Calculations on Na2CrTi2S6 [C2/m, no. 12] with DFT-r2SCAN yield an energy above the hull (EAH) of 8 meV per atom, a cohesive energy E_c of 4.44 eV atom⁻¹ and a mass density of 2.98 g/cc.

With r2SCAN+U, we obtain for magnesium manganite (MgMn2O4) [I41/a, no. 88] a Mg-projected mean phonon frequency of 333 cm-1, a Mn-projected mean phonon frequency of 281 cm-1 and an O-projected mean phonon frequency of 443 cm-1.

With DFT-PBEsol, we obtain for silver thioarsenate (Ag3AsS4) [I-42m, no. 121] a theoretical smallest direct gap of 0.191 eV.

Calculations on KAgHfTe3 [P21/m, no. 11] with DFT-HSE06 yield a κ_lat (a axis, 300 K, HSE06 BTE) of 0.44 W/m-K, a lattice thermal conductivity κ_b at 300 K from HSE06 BTE calculations of 1.38 W/m-K, a lattice thermal conductivity along the c axis at 300 K (BTE, HSE06) of 0.66 W/m-K, a phonon mean free path at 50% cumulative lattice thermal conductivity at 300 K (BTE, HSE06) of 16.9 nm, a directionally averaged lattice thermal conductivity κ_L of the isotopically pure crystal at 300 K from the HSE06 phonon BTE of 0.90 W/m-K and a fraction of the scattering of heat-carrying phonons arising from four-phonon (4ph) processes in an HSE06 Boltzmann transport calculation at 300 K of 10.6 %.

Calculations on WSe2 on antimonene with r2SCAN+rVV10 with HSE06 band edges (remark: this method failed a lab check: barrier for holes) yield a valence band offset (antimonene relative to WSe2) of 0.345 eV.

Calculations on potassium scandium diphosphate (KScP2O7) [P21/c, no. 14] with r2SCAN shifted to the HSE06 gap yield a direct absorption edge (α = 1 μm⁻¹) of 7.19 eV, a theoretical absorption onset energy minus bandgap of 0.09 eV, a direct absorption edge (α = 10 μm⁻¹) of 7.38 eV, an α_dir(589 nm) of 0.00 per μm and an ideal solar conversion efficiency of a 0.5 micron thick PV cell without phonon-assisted absorption of 0.0 %.

With DFT-r2SCAN, we obtain for a H interstitial in Nd2Pd21As6 [Fm-3m, no. 225] (remark: 4f moments left out) a binding energy of a single interstitial H atom of -0.24 eV, a lattice volume expansion due to a single hydrogen interstitial of 3.4 Å3 and a net spin moment change of the simulation cell after inserting one hydrogen atom of 0.00 μB.

Calculations on Sc2Ir3Al [P63/mmc, no. 194] with DFT-r2SCAN yield an unscreened intraband plasma energy of 2.73 eV, a minimum Drude plasma frequency over polarization directions of 2.54 eV, a lowest plasmon energy of 18.60 eV, a plasmonic FOM (−Re ε/Im ε) at 633 nm of 0.01, a solar-weighted absorptance of an optically thick sample of 41 % and a VLT (10 nm film) of 24 %.

With DFT-r2SCAN, we obtain for Hf3IrSi3 [C2/m, no. 12] a N(E_F) with SOC of 0.40 per eV per atom and a cohesive energy E_c including the spin-orbit interaction of 6.43 eV atom⁻¹.

With DFT-r2SCAN, we obtain for Sc2Mg12N3 [P3m1] an electrical resistivity of a square nanowire 8 nm wide at 300 K (r2SCAN, with any SOC correction) of 27.0 μΩ-cm, a Drude relaxation time at 300 K (r2SCAN, with any spin-orbit correction) of 17.7 fs, a phonon contribution to the resistivity at 77 K from Ziman's formula with the r2SCAN functional and any spin-orbit coupling (SOC) correction of 2.45 μΩ-cm, a plasma frequency ω_p (r²SCAN, with any spin-orbit correction) of 3.45 eV, a r2SCAN phonon-limited temperature coefficient of resistivity α at 300 K with any correction for spin-orbit coupling of 0.399 % per K and a maximum-to-minimum directional resistivity ratio of 40.65.

With r2SCAN+rVV10, we obtain for SrY2Se3 [Immm] a color coordinate L* of 54, a CIE 1976 a* coordinate of 31, a yellowness (b*) of 38 and a colour coordinate C* (CIELAB) of 50.

With DFT-r2SCAN, we obtain for Ti3Fe2Ni [P4/mmm, no. 123] a 3d-projected local density of states at the Fermi level per eV per titanium atom of 0.56, a 3d-projected local density of states at the Fermi level per eV per iron atom of 0.37 and a 3d-projected local density of states at the Fermi level per eV per nickel atom of 0.52.

With DFT-r2SCAN, we obtain for Pd3Bi4 [C2/m, no. 12] an elastic stiffness C11 of 120 GPa, an elastic stiffness C12 of 68.5 GPa, an elastic stiffness C13 of 55.1 GPa, an elastic stiffness C22 of 115 GPa, an elastic stiffness C23 of 84.6 GPa and an elastic stiffness C33 of 114 GPa.

Calculations on CaY2HfP4 [P2/m, no. 10] with DFT-r2SCAN (remark: metallic, and in good metals electrons carry most of the heat) yield a Pugh ratio (K/G) of 1.43, a longitudinal wave velocity of 5.96 km/s, a transverse wave speed c_T of 3.58 km/s, a mean sound velocity v_m of 3.96 km/s, a Debye temp. of 423 K and a minimum lattice thermal conductivity of 0.94 W/m-K.

Calculations on TlReOCl4 [C2/m, no. 12] with r2SCAN+rVV10 shifted to the HSE06 gap yield a theoretical absorption onset energy minus bandgap of 0.05 eV, a direct absorption edge (α = 10 μm⁻¹) of 1.22 eV and an ideal solar conversion efficiency of a 0.5 micron thick PV cell without phonon-assisted absorption of 30.5 %.

Calculations on a (100) slab of WRhPt [Imm2, no. 44] (t_film = 5.5 Å) with DFT-PBEsol yield a D(E) averaged from about 0.2 eV below to about 0.2 eV above E_F of 0.859 states/eV per atom.